crystal & space group & functional & total magnetic moment [μB/formula unit] \\
\hline
monoclinic LaSc$_{11}$Al$_{12}$N$_{24}$ & Pm, monoclinic & DFT-HSE06 & 0.00 \\